Calculated properties

Q: What does r²SCAN+rVV10 shifted to the HSE06 gap give for SrCaCdBiAs (Cmc21)?
A: The computed onset–gap separation (E_onset − E_gap) is 0.38 eV, the photon energy at which the direct absorption coefficient reaches 10 μm⁻¹ is 2.02 eV, the direct optical absorption coefficient α at λ = 589 nm is 11 per μm and the η_max of an ideal 0.5 μm thick solar cell (direct transitions only) is 19.8 %.

Task: estimate the r²SCAN+rVV10 with HSE06 band edges result for RbHoO2(10-14)/Ta3N5(001) (remark: 4f levels left out).
Answer: valence band offset E_v(film) − E_v(substrate) -2.10 eV and conduction band offset E_c(film) − E_c(substrate) 0.726 eV

Q: What does HSE06 + spin-orbit coupling give for electrons in La2O2Te (I4/mmm)?
A: The peak relaxation-time-normalized power factor at 300 K is 19 ×10¹⁰ W/(m K² s), the peak relaxation-time-normalized power factor at 600 K is 40 ×10¹⁰ W/(m K² s) and the peak relaxation-time-normalized power factor at 900 K is 58 ×10¹⁰ W/(m K² s).

Q: What does r²SCAN shifted to the HSE06 gap + spin-orbit coupling give for CaHAt (P4/nmm)?
A: The long-wavelength refractive index is 2.24, the ion-clamped dielectric constant is 5.03, the refractive index at 589 nm is 2.38, the birefringence Δn at long wavelengths is 0.012, the birefringence at 589 nm is 0.006 and the Abbe number V_d is 12.

Q: What does r²SCAN+rVV10 give for platinum ditelluride (R-3m)?
A: The ε_2^inter(0.5 eV) is 6.9, the ε_2^inter(0.75 eV) is 9.6, the ε_2^inter(1 eV) is 13, the ε_2^inter(1.25 eV) is 21, the ε_2^inter(1.5 eV) is 20 and the ε_2^inter(2 eV) is 21.

Task: estimate the HSE result for C4H7BrINSe2 (Cc).
Answer: volume 17.3 Å³/atom

Task: estimate the r²SCAN+rVV10 result for lanthanum yttrium arsenide (La2YAs3) (I4/mmm).
Answer: rigidity modulus 47.8 GPa, elastic modulus (E) 118 GPa, Poisson ratio (ν) 0.24, calculated density 5.87 g/cm3, bulk modulus (K) 74.4 GPa and A_U 0.69

Task: estimate the r²SCAN+rVV10 result for Ba3SeF3 (R-3).
Answer: E_hull 65 meV per atom, cohesive energy of the solid 5.05 eV per atom and calculated density 4.72 g/cm3

Task: estimate the r²SCAN+rVV10 result for Sr2PdSi (R3m).
Answer: visible transmittance T_vis at a film thickness of 10 nm 59 %, width of the hyperbolic frequency range 0.17 eV and mean imaginary part of the interband dielectric function from 800 to 2500 nm 29

Task: estimate the HSE06 + spin-orbit coupling result for holes in CsZn2HP2O8 (Cmce) (remark: The holes are so heavy that they may hop rather than move in bands, which the calculation assumes).
Answer: thermoelectric power (TEP) at 900 K with doping of 1e+18 per cubic centimetre 833 μV K⁻¹, thermoelectric power (TEP) at 900 K with doping of 1e+19 per cubic centimetre 635 μV K⁻¹, thermoelectric power (TEP) at 900 K with doping of 1e+20 per cubic centimetre 436 μV K⁻¹ and thermoelectric power (TEP) at 900 K with doping of 1e+21 per cubic centimetre 237 μV K⁻¹

Task: estimate the r²SCAN result for MoRuCo intermetallic (P63/mmc) (+0.75% strain applied along the [1-100] axis).
Answer: volume 13.1 Å³/atom

Q: What does PET-OMat-S (machine-learned potential) give for Ta3Fe5 intermetallic (Cmmm)?
A: The lowest zone-center optical phonon frequency (negative if imaginary) is 82.67 cm^-1.

Q: What does HSE give for a neutral O vacancy (next to 1 Se) in CaH4SeO6 (C2/c) (24-atom cell, from the pure elements)?
A: The formation energy E_f is 1.18 eV.

Task: estimate the r²SCAN result for ordered Mg0.5Cd0.5O (Cm).
Answer: stiffness coefficient c44 41.8 GPa, stiffness coefficient c55 36.5 GPa, stiffness coefficient c66 21.4 GPa, stiffness coefficient c15 3.8 GPa, stiffness coefficient c25 13.3 GPa and stiffness coefficient c35 -23.6 GPa

Q: What does r²SCAN give for Zr3TiSn intermetallic (P21/c)?
A: The Bader volume averaged over Zr sites is 20.4 Å^3, the Bader volume averaged over Ti sites is 17.4 Å^3 and the Bader volume averaged over Sn sites is 29.7 Å^3.

Q: What does r²SCAN+U+rVV10 give for ordered Rb0.5K0.5FeBr4 (P-1)?
A: The volume is 36.0 Å³/atom.

Task: estimate the r²SCAN result for Sr3LuIrO6 (R-3c).
Answer: E_hull 0.0 meV per atom, cohesive energy of the solid 5.85 eV per atom, calculated density 7.77 g/cm3 and formation enthalpy with spin-orbit coupling -2.770 eV per atom

Q: What does r²SCAN with HSE06 band edges give for the In(Sn) defect in thoreaulite (SnTa2O6)?
A: The zero-phonon energy for electron capture at a centre of charge 0 is 1.64 eV, the reorganisation energy λ for electron capture by a centre of charge 0 is 0.75 eV, the mean phonon energy ħω for electron capture at q = 0 is 49 meV, the lower-bound estimate of the Huang–Rhys parameter S for electron trapping in charge state 0 is 15.4, the classical ΔE_b for nonradiative electron capture at charge 0 is 0.26 eV and the emission maximum assuming radiative electron capture by a center of charge 0 is 0.89 eV.

Q: What does r²SCAN give for lanthanum manganese iron germanide (LaMnFeGe2) (I-4m2)?
A: The plasma frequency ω_p is 1.19 eV, the root-mean-square Fermi velocity is 2.28 ×10⁵ m/s, the ρ_0λ product is 83.6 ×10⁻¹⁶ Ω m², the ħω_p,min is 0.95 eV, the largest principal plasma frequency is 1.29 eV and the ρλ product along the best axis is 71.9 ×10⁻¹⁶ Ω m².

Task: estimate the r²SCAN+U result for potassium copper osmium oxide (K2Cu2OsO6) (R-3m).
Answer: heat of formation -1.26 eV per atom

Q: What does r²SCAN give for Ca2Ni3Si5 (Ibam)?
A: The free-carrier plasma energy without interband screening is 3.76 eV, the lowest unscreened intraband plasma energy over electric-field directions is 3.33 eV, the lowest volume plasmon energy E_p is 16.88 eV, the plasmonic FOM (−Re ε/Im ε) at 633 nm is 0.23, the opaque-surface solar absorptance α_sol is 43 % and the visible transmittance T_vis at a film thickness of 10 nm is 37 %.

Task: estimate the r²SCAN result for Ba2AgGe2Si (Fmmm).
Answer: heat of formation -0.58 eV per atom

Task: estimate the r²SCAN+rVV10 result for NdH2Br (R-3m) (remark: 4f levels left out).
Answer: E_hull 0.0 meV per atom and calculated density 5.41 g/cm3

Q: What does r²SCAN+rVV10 give for P63/mmc MoS2(0001) on P-3m1 MgCl2(0001)?
A: The interface separation energy is 0.227 J/m², the d_min (film–substrate) is 3.50 angstrom and the interface dipole (ID) is 0.0797 eV.